Calculated properties

SrGa2Sb2O7 [R32] / DD-r²SCANH with spin-orbit coupling / bandgap difference (lowest direct − fundamental, DD-r2SCANH): 0.32 eV
WBSe3 [P-3m1] / DD-r²SCANH with spin-orbit coupling / bandgap difference (lowest direct − fundamental, DD-r2SCANH): 0.18 eV